- NaTi<sub>2</sub>Cr<sub>6</sub>O<sub>13</sub> in R-3: PBE+U unit-cell volume (hexagonal axes) 752.4 Å³, number of formula units Z 3
- TlMnCl3 in Pnma: DFT-r2SCAN unit cell volume 506.2 Å³, number of formula units Z 4
- CaMgAgAuCd in C222<sub>1</sub>: DFT-PBEsol conventional cell volume (20 atoms) 444.4 Å³
- HfZrIn in P4/nmm: PET-OMat-S (machine-learned potential) unit-cell volume 140.5 Å³, number of formula units Z 2, volume per atom 23.41 Å³